First-principles data

According to r²SCAN, FeAu₂ in I4/mmm has an imaginary dielectric function ε_2 (interband only) at 0.5 eV of 83, an imaginary dielectric function ε_2 (interband only) at 0.75 eV of 70, an imaginary dielectric function ε_2 (interband only) at 1 eV of 44, an imaginary dielectric function ε_2 (interband only) at 1.25 eV of 33, an imaginary dielectric function ε_2 (interband only) at 1.5 eV of 23 and an imaginary dielectric function ε_2 (interband only) at 2 eV of 18. At the r²SCAN level, La₂Cu₄AlSi₃ in P-4m2 shows a single-crystal elastic constant C11 of 198 GPa, a single-crystal elastic constant C12 of 44.1 GPa, a single-crystal elastic constant C13 of 82.4 GPa, a single-crystal elastic constant C33 of 157 GPa, a single-crystal elastic constant C44 of 86.6 GPa and a single-crystal elastic constant C66 of 61.0 GPa. At the LDA level, NbVW₂ in F-43m shows a density of states within about 0.2 eV of the Fermi energy of 0.708 states/eV per atom and an avg. Fermi velocity v_F of 6.478 10⁵ m/s. At the r²SCAN level, Ni₉GaAl₂ in P4/mmm shows a single-crystal elastic constant C11 of 274 GPa, a single-crystal elastic constant C12 of 167 GPa, a single-crystal elastic constant C13 of 167 GPa, a single-crystal elastic constant C33 of 274 GPa, a single-crystal elastic constant C44 of 147 GPa and a single-crystal elastic constant C66 of 147 GPa. At the r2SCAN+U shifted to the HSE06 gap level, FeVO₄ in Pnc2 shows a real part of the refractive index for E ∥ a at 589 nm of 2.94, a real part of the refractive index for E ∥ b at 589 nm of 2.97 and a n_c(589 nm) of 2.59. At the r2SCAN+U and HSE06 level, KFe(HPO₃)₂ in P6₃mc shows a frequency of the highest polar LO mode of 2561 cm⁻¹. At the HSE level, Ra₂IBrF₂ in P4mm shows a calculated band gap E_g of 5.63 eV. At the r²SCAN level, MnRuNiAl in F-43m (under uniaxial strain of +1.5% in the [001] direction) shows a crystal density of 7.876 g/cm^3, a mean distance to the closest neighbouring atom of 2.549 Å, a shortest Mn–neighbor distance in the first coordination shell of 2.549 Å, a first-shell Mn bond distance (max.) of 2.549 Å and an average strain perpendicular to the loading direction of -0.490 %. At the r2SCAN+rVV10 level, Rb₂CuTaSe₄ in Fddd shows a bulk-to-shear modulus ratio of 2.27, a longitudinal speed of sound of 2.61 km/s, a sound velocity v_T (shear mode) of 1.37 km/s, a v_m of 1.54 km/s, a T_D of 147 K and a κ_ph,min of 0.31 W/m-K. At the r2SCAN+rVV10 level, CsAgUSe3 in Cmcm shows a conduction-band density-of-states effective mass of 5.9 m_0, an effective conduction band density of states (300 K) of 3.6e+20 cm^-3, an E(next same-spin CB) − E(lowest CB) of 0.00 eV, an energy offset to the CBM of the other spin channel of 0.93 eV, a m_h* of 1.8 m_0 and a hole DOS effective mass of 1.6 m_0. According to r²SCAN, Pt₂ZnPb₂ in P-3m1 has a density of states within about 0.2 eV of the Fermi energy of 0.399 states/eV per atom. According to r²SCAN, FePdSe in P4/nmm has a maximum atomic magnetic moment μ_max of 3.31 μ_B, a μ_0M of 0.00 T, a spin polarization ratio at the Fermi energy (absolute value) of 0.00 % and an energy advantage of parallel spin alignment over the best alternative arrangement of -145 meV per magnetic atom. At the r²SCAN level, CaLa₂Pd in Cmcm shows a modulus of the lanthanum nuclear quadrupole coupling e²Qq/h of 34.8 MHz, a maximum lanthanum nuclear quadrupole resonance (NQR) frequency of 6.82 MHz, an electric field gradient V_zz at Pd of 8.13 ×10²¹ V/m², an EFG asymmetry (Pd) of 0.92, a modulus of the palladium nuclear quadrupole coupling e²Qq/h of 130 MHz and a maximum palladium nuclear quadrupole resonance (NQR) frequency of 34.8 MHz. According to r2SCAN+rVV10, Pd3VTe4 in P-43m has a λ_dip (reflectance) of 620 nm and a dip reflectivity R_dip of 35 %. According to r²SCAN, In₆N₃PAs₂ in P3m1 (ordered P3m1 structure with 8% unlike-atom pairs) has a density of states within about 0.4 eV of the Fermi energy of 0.104 states/eV per atom and an energy per atom referenced to the P3m1-ordered phase with 33% unlike pairs of -12.96 meV atom⁻¹. According to r2SCAN+rVV10, the (011) surface of K2CdSb(SH)S3 in P-1 (ending in SH over K) has a shift of the outer S atoms toward the vacuum, relative to the slab midplane of -0.20 Å and a shift of the outer H atoms toward the vacuum, relative to the slab midplane of -1.07 Å. According to r2SCAN+rVV10, YGeTe₄ in Cmc2₁ has a mean Bader atomic volume of yttrium of 15.9 Å^3, a mean Bader atomic volume of germanium of 22.0 Å^3 and a mean Bader atomic volume of tellurium of 38.2 Å^3. At the r2SCAN+rVV10 and r2SCAN level, C₂H₄AgN₅O₅ in Cc (remark: signs depend on the cell's orientation) shows an e31 component of the piezoelectric stress tensor of -0.07 C/m², an e32 component of the piezoelectric stress tensor of -0.21 C/m², an e33 component of the piezoelectric stress tensor of -0.34 C/m² and an e35 component of the piezoelectric stress tensor of -0.02 C/m². According to r²SCAN, HfZrGe2O8 in Cmmm has an average volume per atom of 11.0 Å3/atom. According to r2SCAN+rVV10, La₂PS in R-3m has a sulfur 3p band centre (filled states only, Fermi level at zero) of -4.40 eV. According to r²SCAN, ZrRh₅Ga₄ in P4/mmm has a modulus of rigidity of 81.2 GPa, a tensile modulus of 215 GPa, a transverse contraction ratio of 0.32, a crystal density of 10.3 g/cm^3, a bulk modulus of 204 GPa and a universal anisotropy index A^U of 0.01. According to HSE, the (110) surface of MgGa2SnN4 in I-42m (ending in MgSnN2 over Ga2N2, from the bulk band edges) has an E_vac − E_CBM of 3.16 eV. According to r2SCAN+rVV10, PbSnTe₂ in P4/mmm has an electron effective mass in the ab plane of 0.15 m_0 and an electron effective mass along [001] of 0.20 m_0. According to r2SCAN+rVV10, HfTeS in Aem2 has a calculated energy gap including spin-orbit interaction of 0.00 eV. At the r²SCAN level, Ca₂Ni₃RhSn₄ in P-4m2 shows an ω_p of 4.35 eV, a square root of the mean-square Fermi velocity of 5.54 ×10⁵ m/s, a product of resistivity and mean free path of 15.1 ×10⁻¹⁶ Ω m², a min. plasma freq. of 3.32 eV, a largest principal value of ω_p of 4.78 eV and a best-axis ρλ of 11.9 ×10⁻¹⁶ Ω m². According to r2SCAN+rVV10, CsK2BP2 in C2/c has a heat of formation of -0.55 eV/atom. At the r2SCAN+U level, monoclinic PrMn₇O₁₂ shows a product of resistivity and electron mean free path along the least favourable axis of 57.3 ×10⁻¹⁶ Ω m² and a charge-current spin polarization P_j of 100 %. At the r²SCAN level, K3RuH7 in Fmm2 shows an average Bader charge of K of 0.81 e, an average Bader charge of Ru of 0.42 e and an average Bader charge of H of -0.40 e. According to GGA-PBEsol, In2AlGaS4 in C2 has a lowest q = 0 optical phonon frequency ν_opt (minus sign if imaginary) of 28.71 cm⁻¹, an average high-frequency dielectric constant of 7.631 and a static refractive index n(0) averaged over directions of 2.762. According to r2SCAN, against HSE06's band edges, interstitial H in PbBiVO5 in C2/m has a donor transition level below the conduction band minimum of 0.94 eV, a deepest defect transition level, from the nearer of the VBM and CBM of 0.94 eV, an acceptor ionization energy of 2.87 eV and a ΔE_form(H_i, q = +1, E_F = E_VBM) for a H₂ gas reservoir of -1.49 eV. According to r²SCAN, BaTeF₆ in C2/m has a ΔE_hull of 149 meV atom⁻¹, an energy of cohesion of 4.07 eV/atom, a crystal density of 3.10 g/cm^3 and a SOC-corrected formation energy of -2.863 eV/atom. At the MACE-MPA-0 (machine-learned potential) level, ScGaMgO₄ in R3m shows an average volume per atom of 11.6 Å3/atom.